When tetragonal HfZn2Al (P4/mmm, tetragonal) is calculated with r²SCAN, the net magnetic moment per formula unit is 0.00 μB.